TeS [P2₁2₁2₁, #19] / r2SCAN+rVV10 / 11 component of the elastic stiffness tensor in Voigt notation: 25.8 GPa / 12 component of the elastic stiffness tensor in Voigt notation: 2.4 GPa / 13 component of the elastic stiffness tensor in Voigt notation: 7.7 GPa / 22 component of the elastic stiffness tensor in Voigt notation: 11.2 GPa / 23 component of the elastic stiffness tensor in Voigt notation: 10.9 GPa / 33 component of the elastic stiffness tensor in Voigt notation: 20.3 GPa
C9H13Cl2N3O4PtS [P-1] / r2SCAN+rVV10 shifted to the HSE06 gap / long-wavelength limit of the optical refractive index n∞: 1.83 / clamped-ion dielectric permittivity ε(∞): 3.35 / real refractive index (589 nm): 1.91 / long-wavelength refractive-index anisotropy: 0.266 / optical birefringence at 589 nm: 0.353 / lowest photon energy with direct absorption coefficient α_dir ≥ 1 μm⁻¹: 2.65 eV